With hybrid DFT (HSE06), we obtain for iron on the gallium site adjacent to lithium on the gallium site in wurtzite GaN (remark: shallow levels aren't counted) a highest stable charge of 1 e and a lowest stable charge of -2 e.
Calculations on Rh2RuZr3 (#123) with DFT (r2SCAN) yield a resistivity times mean free path along worst axis of 9.01 ×10⁻¹⁶ Ω m².
Calculations on Ba2NiZn2 (#166) with DFT (r2SCAN) yield a field gradient's asymmetry (Ba) of 0.00 and a field gradient's asymmetry (Ni) of 0.00.
Calculations on C40 TaSi2 (P6422) with DFT (r2SCAN) yield a vibrational free energy (50 K) of 48 meV/atom, a vibrational free energy (100 K) of 47 meV/atom, a vibrational free energy (200 K) of 36 meV/atom, a vibrational free energy (298 K) of 17 meV/atom, a vibrational free energy (600 K) of -84 meV/atom and a vibrational free energy (1000 K) of -275 meV/atom.
With DFT-PBEsol, we obtain for orthorhombic ZnGeN2 (Pna21) (+2.25% biaxial strain in the (001) plane) a static permittivity of 11.3.
With DFT (r2SCAN), we obtain for Ga3IrY2 (#194) a density of 8.10 g/cm³, an energy above competing phases of 4 meV/atom, a cohesive energy of 4.84 eV/atom and a states at Fermi level of 0.30 per eV per atom.
With DFT (r2SCAN), we obtain for Ca2Pt3AuAl4 (P-4m2) an interband ε2 (0.5 eV) of 111, an interband ε2 (0.75 eV) of 71, an interband ε2 (1 eV) of 44, an interband ε2 (1.25 eV) of 27, an interband ε2 (1.5 eV) of 20 and an interband ε2 (2 eV) of 12.
With DFT (r2SCAN), we obtain for Ca2IN (#194) a highest polar longitudinal frequency of 468 cm-1.